{"formula": "AgCu2AsS4", "sg": "I-42m", "case": "N on S's site, in the growth that favours it most", "xc": "r²SCAN with HSE06 band edges", "defect formation energy ΔHD,q (q = 0, EF = EV) [eV]": 3.63, "defect formation energy ΔHD,q (q = -1, EF = EV) [eV]": 3.67}
{"formula": "hexagonal InNTi2", "sg": "No. 194", "case": "2p core orbital of titanium, reference: titanium, in space group 194", "xc": "r²SCAN", "binding energy with respect to EF [eV]": 454.22, "chemical shift of the core level [eV]": 0.42, "initial-state core-level shift [eV]": 0.45, "final-state contribution to the core-level shift [eV]": -0.03}
{"formula": "BaCu2GeS4", "sg": "P3121", "case": "N on S's site, site 6c at 0.09 0.76 0.5", "xc": "DD-RSH-CAM", "(0/−1) charge transition level above the VBM [eV]": 1.36, "(0/−1) charge transition level below the CBM [eV]": 1.70}
{"formula": "MgHg2ZnTe4", "sg": "I-42m", "case": "temperature: 300", "xc": "Boltzmann equation in PBEsol", "average lattice thermal conductivity at 300 K from the Boltzmann transport equation (PBEsol) [W/m-K]": 1.43, "smallest eigenvalue of κ_lat (PBEsol, phonon BTE, T = 300 K) [W/m-K]": 1.09, "lattice thermal conductivity anisotropy κ_max/κ_min at 300 K (PBEsol, BTE)": 1.45, "PBEsol-BTE average phonon linewidth normalized by frequency at 300 K [%]": 3.47, "coherence fraction κC/κL at 300 K (PBEsol, BTE) [%]": 5.07}
{"formula": "monoclinic Cd2CsH3O10S2", "sg": "No. 12", "case": "at the lattice parameters of CsH3Cu2S2O10", "xc": "HSE06+BSE", "binding energy of the lowest Q = 0 exciton [eV]": 0.969, "n_BSE(589 nm)": 1.740}
{"formula": "CuInTeS", "sg": "I212121", "xc": "r²SCAN", "theoretical Kane energy parameter of the lowest vertical band-to-band transition [eV]": 3.31}
{"formula": "tetragonal Ba2Cu2Sr", "sg": "No. 127", "xc": "r²SCAN", "bare conduction-electron plasma energy Ep [eV]": 2.12, "minimum unscreened plasma energy over polarizations [eV]": 2.04, "lowest plasmon excitation energy [eV]": 7.39, "−ε1/ε2 at 633 nm": 0.65, "absorptance averaged over the solar spectrum in the opaque limit [%]": 40, "luminous transmittance of a 10 nm thick film [%]": 45}
{"formula": "rhombohedral InSbTe2", "sg": "No. 160", "xc": "r²SCAN+rVV10", "absolute value of eQV_zz/h at the antimony nucleus [MHz]": 5.55, "max. NQR freq. (Sb) [MHz]": 1.67}
{"formula": "orthorhombic B3Zr2", "sg": "No. 63", "xc": "HISS", "density of electronic states g(E) within roughly 0.2 eV on either side of the Fermi level [states/eV per atom]": 0.225}
{"formula": "cubic Ba2CeO6Sn", "sg": "No. 225", "xc": "GGA-PBEsol", "mean atomic volume [Å³ per atom]": 16}
{"formula": "cubic AuMn4S8", "sg": "No. 216", "xc": "r²SCAN", "Au 5d projected DOS at the Fermi level (states/eV per Au atom)": 0.10, "Mn 3d projected DOS at the Fermi level (states/eV per Mn atom)": 0.38, "S 3p projected DOS at the Fermi level (states/eV per S atom)": 0.33}
{"formula": "tetragonal Ca2N2Sb3Y4", "sg": "No. 139", "xc": "r²SCAN+rVV10", "Y 4d orbital occupancy per atom": 1.8, "occupied Y 4d band center relative to the Fermi level [eV]": -3.13, "Sb 5s orbital occupancy per atom": 1.6, "occupied Sb 5s band center relative to the Fermi level [eV]": -9.70, "Sb 5p orbital occupancy per atom": 4.3, "occupied Sb 5p band center relative to the Fermi level [eV]": -2.81}
{"formula": "cubic LaMn3O12Ti4", "sg": "No. 204", "xc": "r²SCAN+U", "E_form [eV atom⁻¹]": -3.0}
{"formula": "a-O66.67Si33.33", "case": "molybdenum at the silicon position, site average, Fermi energy at the valence-band edge, relative to body-centred cubic molybdenum and elemental silicon", "xc": "r²SCAN", "remark": "the same calculation in HSE06 failed its lab check; a learned potential made the glass", "formation energy in charge state +2 [eV]": 1.60, "formation energy in charge state +1 [eV]": 2.34, "formation energy in charge state 0 [eV]": 4.95, "formation energy in charge state -1 [eV]": 9.92}
{"formula": "rhombohedral AsIRa2", "sg": "No. 166", "case": "neutral iodine vacancy, 28-atom supercell", "xc": "r²SCAN", "theoretical widest DOS gap near the Fermi level EF [eV]": 0.680, "theoretical gap between the highest occupied and lowest unoccupied levels [eV]": 0.272}
{"formula": "monoclinic BrLi3Mg2O6", "sg": "No. 12", "xc": "r²SCAN", "Br 4p orbital occupancy per atom": 2.6, "occupied Br 4p band centre relative to the VBM [eV]": -7.09, "O 2p orbital occupancy per atom": 5.1, "occupied O 2p band centre relative to the VBM [eV]": -2.71}
{"formula": "tetragonal Ag6Se8TaV", "sg": "No. 115", "xc": "r²SCAN+rVV10", "modulus of rigidity [GPa]": 8.5, "Young's modulus [GPa]": 22.9, "Poisson coefficient": 0.34, "mass density [g/cm3]": 5.48, "bulk modulus (K) [GPa]": 23.9, "universal elastic anisotropy index": 2.0}
{"formula": "orthorhombic Pd3Te2(010)/tetragonal NbPd3(001) interface", "xc": "r²SCAN+rVV10", "work of separation (WoS) [J m-2]": 3.33, "shortest nearest-neighbour distance across the interface [angstrom]": 2.74, "contact potential difference Φ(Pd3Te2) − Φ(NbPd3) [eV]": 0.0652}
{"formula": "BaGa2Al2", "sg": "P4/nmm", "xc": "r²SCAN", "elastic stiffness constant C11 [GPa]": 97.3, "elastic stiffness constant C12 [GPa]": 30.7, "elastic stiffness constant C13 [GPa]": 34.5, "elastic stiffness constant C33 [GPa]": 105, "elastic stiffness constant C44 [GPa]": 41.1, "elastic stiffness constant C66 [GPa]": 42.5}
{"formula": "P6/mmm TaB2(0001) on Pnma LaGaO3(110)", "xc": "r²SCAN+rVV10", "remark": "this method failed a lab check: work of separation", "work of separation (WoS) [J m-2]": 2.51}
{"formula": "tetragonal As4Sc7Zr", "sg": "No. 121", "xc": "WC", "remark": "doubtful: it includes the strain energy of another functional's geometry", "E_form [eV atom⁻¹]": -1.0}
{"formula": "rhombohedral AlLaNiZn", "sg": "No. 160", "xc": "r²SCAN", "mean Bader atomic volume of lanthanum [Å3]": 24.8, "mean Bader atomic volume of nickel [Å3]": 21.7, "mean Bader atomic volume of zinc [Å3]": 20.4, "mean Bader atomic volume of aluminum [Å3]": 13.4}
{"formula": "orthorhombic Mo4VW3", "sg": "No. 47", "xc": "r²SCAN", "spectral width of the hyperbolic regime [eV]": 0.00, "avg. Im ε_inter for λ from 800 to 2500 nm": 28}
{"formula": "rhombohedral Br6CdHgK2", "sg": "No. 146", "xc": "r²SCAN+rVV10", "ΔE_hull [meV/atom]": 52, "crystal binding energy relative to isolated atoms [eV atom⁻¹]": 2.52, "mass density [g/cm3]": 4.58, "spin-orbit-corrected formation energy per atom [eV atom⁻¹]": -1.233}